DFT results

A Zn-on-P antisite in ZnMg2P2 (P3m1) (site 1a at 0 0 0.61) was studied in r2SCAN with HSE06 band edges (remark: further charges may be stable), where its (-1/-2) thermodynamic transition level above the valence band edge equals 1.33 eV, its (-1/-2) thermodynamic transition level below the conduction band edge equals 0.32 eV, its (-2/-3) thermodynamic transition level above the valence band edge equals 1.62 eV and its (-2/-3) thermodynamic transition level below the conduction band edge equals 0.03 eV.
Within r2SCAN with HSE06 band edges, H in an interstitial position in Al3O3N (R-3m) is found to have a (+1/-1) thermodynamic transition level above the valence band edge of 3.54 eV and a (+1/-1) thermodynamic transition level below the conduction band edge of 2.31 eV.
Within HSE06, an O vacancy in tetragonal TiPbO3 (site 1b at 0.5 0.5 0.84) (remark: further charges may be stable) is found to have a (+2/+1) thermodynamic transition level above the valence band edge of 2.38 eV, a (+2/+1) thermodynamic transition level below the conduction band edge of 0.74 eV, a (+1/0) thermodynamic transition level above the valence band edge of 2.57 eV and a (+1/0) thermodynamic transition level below the conduction band edge of 0.55 eV.
La on Zr's site in monoclinic ZrO2 (P21/c) was studied in r2SCAN (remark: the host may rearrange around La_Zr(+1)), where its (+1/0) thermodynamic transition level above the valence band edge equals -0.12 eV.
A W vacancy in W8Sn5O22 (P63/m) (site 12i at 0.06 0.22 0.56) was studied in r2SCAN with HSE06 band edges (remark: further charges may be stable), where its (-1/-2) thermodynamic transition level above the valence band edge equals 1.41 eV, its (-1/-2) thermodynamic transition level below the conduction band edge equals 0.95 eV, its (-2/-3) thermodynamic transition level above the valence band edge equals 1.73 eV, its (-2/-3) thermodynamic transition level below the conduction band edge equals 0.63 eV, its (-3/-4) thermodynamic transition level above the valence band edge equals 1.92 eV and its (-3/-4) thermodynamic transition level below the conduction band edge equals 0.44 eV.
Se vacancy in LiInSe2 (Pna21) (site 4a at 0.08 0.63 0.38) was studied in HSE06, where its (+2/0) thermodynamic transition level above the valence band edge equals 1.08 eV and its (+2/0) thermodynamic transition level below the conduction band edge equals 1.57 eV.
Within HSE06, a substitutional F impurity at the O site in α-ZnP2O6 (site 8f at 0.15 0.26 0.19) is found to have a (+1/-1) thermodynamic transition level above the valence band edge of 4.93 eV and a (+1/-1) thermodynamic transition level below the conduction band edge of 2.15 eV.
Within r2SCAN with HSE06 band edges, a Ba vacancy in Ga2BaGe2O8 (P21/c) is found to have a (-1/-2) thermodynamic transition level above the valence band edge of 2.29 eV and a (-1/-2) thermodynamic transition level below the conduction band edge of 3.03 eV.
A N-on-Al antisite in ordered Ga0.75Al0.25N (P-43m) was studied in DD-RSH-CAM, where its (+2/+1) thermodynamic transition level above the valence band edge equals 1.43 eV, its (+2/+1) thermodynamic transition level below the conduction band edge equals 2.71 eV, its (+1/0) thermodynamic transition level above the valence band edge equals 2.70 eV, its (+1/0) thermodynamic transition level below the conduction band edge equals 1.44 eV, its (0/-1) thermodynamic transition level above the valence band edge equals 2.82 eV and its (0/-1) thermodynamic transition level below the conduction band edge equals 1.32 eV.
Within HSE06, a Ba vacancy in ordered BaSe0.25S0.75 (Cmmm) (site 4j at 0 0.25 0.5) (remark: further charges may be stable) is found to have a (+2/-2) thermodynamic transition level above the valence band edge of 0.93 eV and a (+2/-2) thermodynamic transition level below the conduction band edge of 2.06 eV.
The O-C pair (O_As–C_As) in AlAs was studied in r2SCAN, where its (0/-2) thermodynamic transition level above the valence band edge equals 1.61 eV.
Ni in an interstitial position in polar orthorhombic HfO2 (Pca21) was studied in DD-RSH-CAM, where its (+4/+3) thermodynamic transition level above the valence band edge equals 0.04 eV, its (+4/+3) thermodynamic transition level below the conduction band edge equals 7.15 eV, its (+3/+2) thermodynamic transition level above the valence band edge equals 0.72 eV, its (+3/+2) thermodynamic transition level below the conduction band edge equals 6.47 eV, its (+2/+1) thermodynamic transition level above the valence band edge equals 4.78 eV and its (+2/+1) thermodynamic transition level below the conduction band edge equals 2.41 eV.
Mn on Be's site in Be2PN3 (Cmc21) was studied in HSE06, where its (-1/-2) thermodynamic transition level above the valence band edge equals 5.99 eV, its (-1/-2) thermodynamic transition level below the conduction band edge equals 0.34 eV, its (-2/-3) thermodynamic transition level above the valence band edge equals 6.26 eV and its (-2/-3) thermodynamic transition level below the conduction band edge equals 0.07 eV.
Within r2SCAN, Ga on Si's site next to interstitial F in 4H-SiC (P63mc) is found to have a (0/-2) thermodynamic transition level above the valence band edge of 0.93 eV.
Within r2SCAN with HSE06 band edges, an O vacancy in DyOF (R-3m) (remark: further charges may be stable; 4f levels left out) is found to have a (+2/+1) thermodynamic transition level above the valence band edge of 4.22 eV, a (+2/+1) thermodynamic transition level below the conduction band edge of 2.44 eV, a (+1/0) thermodynamic transition level above the valence band edge of 4.72 eV, a (+1/0) thermodynamic transition level below the conduction band edge of 1.95 eV, a (0/-1) thermodynamic transition level above the valence band edge of 5.92 eV and a (0/-1) thermodynamic transition level below the conduction band edge of 0.74 eV.
Within HSE06, H in an interstitial position in ordered Ba0.5Ca0.5CO3 (P321) is found to have a (+1/-1) thermodynamic transition level above the valence band edge of 3.53 eV and a (+1/-1) thermodynamic transition level below the conduction band edge of 2.57 eV.